Calculated properties

According to MACE-MPA-0 (machine-learned potential), CuAu-ordered Ga₀.₅In₀.₅Sb (P-4m2, #115) has a unit cell volume of 131.4 Å³ and a number of atoms in the cell of 4. At the r²SCAN level, NaCaTa₂O₆ (Pmn2₁, #31) shows a unit cell volume (Z = 2) of 239.6 Å³ and a volume per atom of 11.98 Å³. At the r²SCAN level, KPt₄Ga₄ (I422, #97) shows a unit cell volume of 357.3 Å³ and a number of atoms in the cell of 18. At the GGA-PBE level, HfRuSi (Ima2, #46) shows a unit cell volume (36 atoms) of 565.9 Å³.